{"compound": "CaIn2GeN4", "space_group": "I-42m", "method": "r²SCAN", "total magnetic moment per atom [Bohr magnetons per atom]": 0.00}
{"compound": "Co-Pt-Ni compound Co3Pt2Ni4", "system": "film, in (100) orientation,, about 11 Å thick (on the ordered crystal's own axes), with Ru for the outermost Ni", "method": "HSE06", "total magnetic moment per atom [Bohr magnetons per atom]": 1.29}